Computed values

Calculations on CuAuIn (Imma, orthorhombic) with GGA-PBEsol yield an average DOS within approximately ±0.2 eV of the Fermi level of 0.275 states/eV per atom. With optB88-vdW, we obtain for the Lu$_2$Ni$_2$In (100) surface (P4/mbm, tetragonal) (film thickness 3.6 Å) an average DOS within approximately ±0.2 eV of the Fermi level of 0.661 states/eV per atom. With HSE, we obtain for the Mo$_2$Rh$_2$Pt$_5$ (100) surface (C2/m, monoclinic) (film thickness 12.4 Å) an average DOS within approximately ±0.2 eV of the Fermi level of 0.643 states/eV per atom. Calculations on the AuNiSb (110) surface (F$\bar{4}$3m, cubic) (film thickness 4.2 Å) with r²SCAN yield an average DOS within approximately ±0.2 eV of the Fermi level of 0.832 states/eV per atom. With HSE, we obtain for LaGaAl$_3$ (I4mm, tetragonal) an average DOS within approximately ±0.2 eV of the Fermi level of 0.435 states/eV per atom. Calculations on CoB (P$\bar{6}$m2, hexagonal) with SCAN yield an average DOS within approximately ±0.2 eV of the Fermi level of 0.391 states/eV per atom and an average v$_F$ of 2.287 10⁵ m/s. With r²SCAN, we obtain for TaMnRh$_2$ (P4/mmm, tetragonal) (remark: doubtful: it relaxed to a cell whose proportions differ from the given one's by over 8%) an average DOS within approximately ±0.2 eV of the Fermi level of 0.444 states/eV per atom, an average v$_F$ of 4.637 10⁵ m/s, a spin polarization near the Fermi level of -81.05 % and a largest atomic spin magnetic moment of 3.772 Bohr magnetons. Calculations on the Co$_6$PdNi (11$\bar{2}$0) surface (P3m1, trigonal) (film thickness 6.3 Å) with BEEF-vdW yield an average DOS within approximately ±0.2 eV of the Fermi level of 1.138 states/eV per atom, a spin polarization near the Fermi level of -73.53 % and a largest atomic spin magnetic moment of 1.974 Bohr magnetons. Calculations on BaTaO$_3$ (Pm$\bar{3}$m, cubic) (using the BaPuO$_3$ cell parameters) with PBEsol+U yield an average DOS within approximately ±0.2 eV of the Fermi level of 0.325 states/eV per atom. Calculations on Y$_3$LiNiCuAl$_3$ (P$\bar{6}$, hexagonal) with r²SCAN yield an average DOS within approximately ±0.2 eV of the Fermi level of 0.765 states/eV per atom. With LDA+SOC, we obtain for Co$_3$Ni (R$\bar{3}$m, rhombohedral) an average DOS within approximately ±0.2 eV of the Fermi level of 1.181 states/eV per atom, a largest atomic spin magnetic moment of 1.524 Bohr magnetons and a maximum magnitude of the site-projected orbital moment of 0.064 Bohr magnetons. With GGA-PBEsol, we obtain for Ti2CoNi2Si4 (P-3m1) an average DOS within approximately ±0.2 eV of the Fermi level of 0.625 states/eV per atom, a shear modulus (VRH average) of 51.28 GPa, a polycrystalline Young's modulus (Hill) of 139.6 GPa, a stiffness matrix element C11 of 261.8 GPa, a stiffness matrix element C12 of 128.4 GPa and a stiffness matrix element C13 of 127.7 GPa. With HSE, we obtain for W$_3$NbC$_4$ (Cmm2, orthorhombic) an average DOS within approximately ±0.2 eV of the Fermi level of 0.297 states/eV per atom. With DFT-LDA, we obtain for Co$_4$Rh (I4/m, tetragonal) an average DOS within approximately ±0.2 eV of the Fermi level of 1.736 states/eV per atom, a spin polarization near the Fermi level of -5.02 % and a largest atomic spin magnetic moment of 1.443 Bohr magnetons. Calculations on Y$_2$Ni$_4$AlSi$_3$ (P$\bar{4}$m2, tetragonal) (ε$_{biax}$ = -0.8% in the (001) plane) with BEEF-vdW (remark: doubtful) yield an average DOS within approximately ±0.2 eV of the Fermi level of 0.559 states/eV per atom. Calculations on the Y$_2$PdGa (110) surface (P4/mmm, tetragonal) (film thickness 12.4 Å) with r²SCAN (remark: doubtful) yield an average DOS within approximately ±0.2 eV of the Fermi level of 0.635 states/eV per atom. Calculations on the Ba$_2$SrPd (010) surface (Immm, orthorhombic) (film thickness 9.1 Å) with SG4 yield an average DOS within approximately ±0.2 eV of the Fermi level of 1.096 states/eV per atom. With GGA-PBEsol, we obtain for Mo3Ni2 (C2/m) an average DOS within approximately ±0.2 eV of the Fermi level of 0.523 states/eV per atom, a shear modulus (VRH average) of 104.6 GPa, a polycrystalline Young's modulus (Hill) of 277.3 GPa, a ν (Hill average) of 0.326, a longitudinal sound velocity v$_l$ (polycrystalline) of 6.318 km s⁻¹ and a v$_t$ (polycrystal) of 3.210 km s⁻¹. With WC, we obtain for ZnPb2SnTe4 (P2/m) an average DOS within approximately ±0.2 eV of the Fermi level of 0.175 states/eV per atom. Calculations on TaWMo4 (Cmmm) (-1% biaxial strain in the (010) plane) with r²SCAN yield an average DOS within approximately ±0.2 eV of the Fermi level of 0.446 states/eV per atom, an E$_{strain}$ of 5.330 meV/atom and a direction-averaged in-plane stress σ$_{ip}$ (positive for tension) of -5.522 GPa. With r²SCAN, we obtain for TaCoNiGa (F-43m) (remark: doubtful: a missing or small moment may come from starting with too little spin, or none) an average DOS within approximately ±0.2 eV of the Fermi level of 0.936 states/eV per atom and an average v$_F$ of 2.238 10⁵ m/s. With HSE, we obtain for Y2CrN (R-3m) an average DOS within approximately ±0.2 eV of the Fermi level of 0.311 states/eV per atom, a spin polarization near the Fermi level of 15.03 %, a shear modulus (VRH average) of 41.53 GPa, a polycrystalline Young's modulus (Hill) of 103.0 GPa, a stiffness matrix element C11 of 164.5 GPa and a stiffness matrix element C12 of 44.12 GPa. Calculations on TiZnCd2In3 (C2/m) with SOGGA yield an average DOS within approximately ±0.2 eV of the Fermi level of 0.376 states/eV per atom. With r²SCAN, we obtain for Y$_3$RhAgPdGa$_3$ (P$\bar{6}$, hexagonal) (uniaxial strain ε = +0.75% along [11$\bar{2}$0]) an average DOS within approximately ±0.2 eV of the Fermi level of 0.755 states/eV per atom, an E$_{strain}$ of 0.262 meV/atom and a σ$_{uniaxial}$ (tensile > 0) of 0.473 GPa. Calculations on GdRu2 (Fd-3m) (on the lattice of GdFe2) with r²SCAN yield an average DOS within approximately ±0.2 eV of the Fermi level of 0.947 states/eV per atom, a spin polarization near the Fermi level of -20.82 % and a largest atomic spin magnetic moment of 7.122 Bohr magnetons. With PBEsol+SOC, we obtain for ScNiGa$_5$ (P4/mmm, tetragonal) an average DOS within approximately ±0.2 eV of the Fermi level of 0.354 states/eV per atom. Calculations on a (100) film of SrMgAg (about 9 Å thick (on the ordered crystal's own axes), with Hg for the outermost Ag) with GGA-PBEsol (remark: doubtful) yield an average DOS within approximately ±0.2 eV of the Fermi level of 0.816 states/eV per atom. Calculations on the ZrTiSn (001) surface (P4/nmm, tetragonal) (film thickness 7.7 Å) with HSE yield an average DOS within approximately ±0.2 eV of the Fermi level of 0.486 states/eV per atom. With r²SCAN, we obtain for a thin (10$\bar{1}$0)-oriented layer of MgLaCu$_2$ (thickness of about 8 Å, with substitution of the outermost Cu by Co) an average DOS within approximately ±0.2 eV of the Fermi level of 0.602 states/eV per atom, a spin polarization near the Fermi level of -12.84 % and a largest atomic spin magnetic moment of 1.657 Bohr magnetons. Calculations on B1 CdO (ε$_{biax}$ = -1.6% in the (001) plane) with TM yield an average DOS within approximately ±0.2 eV of the Fermi level of 0.151 states/eV per atom, an average v$_F$ of 2.255 10⁵ m/s, an E$_{strain}$ of 5.763 meV/atom and a direction-averaged in-plane stress σ$_{ip}$ (positive for tension) of -4.396 GPa. With PBEsol+SOC, we obtain for cubic Laves phase LaPt$_2$ an average DOS within approximately ±0.2 eV of the Fermi level of 0.410 states/eV per atom. Calculations on HfTi$_2$C (Cmmm, orthorhombic) with r²SCAN yield an average DOS within approximately ±0.2 eV of the Fermi level of 0.714 states/eV per atom and an average v$_F$ of 3.104 10⁵ m/s.